formula	space group	case	theory	remark	result
C11H17CoNO7S2	C2/c, No. 15	-	r2SCAN+rVV10	-	average volume per atom 9.8 A^3/atom
LaRuRhGa2	I-4m2, No. 119	-	DFT-r2SCAN	metallic, and in good metals electrons carry most of the heat	Wiedemann–Franz electronic thermal conductivity at 300 K 14 W/m-K; bulk/shear modulus ratio 2.87; longitudinal elastic wave velocity (vl) 4.43 km/s; transverse wave speed cT 2.16 km/s; average sound velocity 2.43 km/s; Debye temp. 272 K; minimal lattice thermal conductivity (k_min) 0.69 W/m-K
Mg6SnO8	Fm-3m	O vacancy, site 24e at 0.24 0 0	r2SCAN with HSE06 band edges	further charges may be stable; The perfect crystal gains by a distortion that a defect or a carrier set off in another calculation, so it is probably unstable at 0 K, and these numbers are for the undistorted form	emission FWHM at 300 K for hole capture in charge state 0 0.68 eV
Rb2MoBr5Cl	Fmm2, No. 42	-	r2SCAN+U+rVV10	-	Rb 4p orbital occupancy per atom 6.0; DOS-weighted average of E − E_VBM over occupied Rb 4p states -9.28 eV; Mo 4d orbital occupancy per atom 4.5; DOS-weighted average of E − E_VBM over occupied Mo 4d states -3.00 eV; Br 4p orbital occupancy per atom 5.4; DOS-weighted average of E − E_VBM over occupied Br 4p states -1.49 eV
ordered AgGa2.5Al2.5	C2/m, No. 12	-	DFT-r2SCAN	-	average volume per atom 17.6 A^3/atom
PuSi2	Cmmm, No. 65	-	PBEsol+SOC	-	magnetization M 0.00 μ_B/atom
LaAg4	I4/mmm	-	DFT-r2SCAN	-	width of the hyperbolic region 0.00 eV; interband ε2 averaged over 800–2500 nm 31
Rh2Pd2CdZn3	P4/mmm, No. 123	-	DFT-HSE06	-	HSE06 bulk modulus 154 GPa; elastic shear modulus μ at the HSE06 level 61 GPa; modulus of elasticity (HSE06) 161 GPa
Rb2AgLuF6	P21/c, No. 14	-	HSE06, of the electrons alone, at long wavelengths	-	optical birefringence 0.001; n 1.461
BaRhBi	C2/m, No. 12	-	r2SCAN+rVV10	-	real part of the dielectric constant at a wavelength of 633 nm 0.08; imaginary part of the dielectric function at 633 nm 14
YMoN3	P21/m, No. 11	electrons	r2SCAN + SOC	-	thermoelectric power at 300 K and a carrier density of 1e+18 cm⁻³ -493 μV K⁻¹; thermoelectric power at 300 K and a carrier density of 1e+19 cm⁻³ -298 μV K⁻¹; thermoelectric power at 300 K and a carrier density of 1e+20 cm⁻³ -125 μV K⁻¹; thermoelectric power at 300 K and a carrier density of 1e+21 cm⁻³ -38 μV K⁻¹
CsPO2S	P21/c, No. 14	-	DFT-HSE06	-	calculated band gap 5.58 eV
B2 ScAl	Pm-3m	neutral Sc vacancy, Sc-rich	DFT-r2SCAN	-	E_form 1.37 eV
AlV3O9	C2/c	-	r2SCAN+U	-	calculated band gap 2.79 eV
Ce2USe5	Pnma, No. 62	-	r2SCAN+rVV10	-	distance between the nearest uranium and selenium atoms 2.79 Å; distance between the nearest cerium and selenium atoms 3.03 Å
CuGaF6	R-3, No. 148	-	DFT-r2SCAN	-	VB1–VB2 splitting in the spin channel of the VBM 0.00 eV